First-principles data

Q: What does optPBE-vdW give for AgSc3As2Te2 (P-4m2)?
A: The calculated E_g is 0.89 eV.

Task: estimate the r²SCAN result for La3Cu2Ge4 (C2/m) (+2.4% uniaxial strain along [100], other dimensions held).
Answer: average distance from each atom to its closest neighbor 2.668 Å, distance from lanthanum to the closest atom in its first coordination shell 3.219 Å and maximum distance from La to its first-shell neighbors 3.453 Å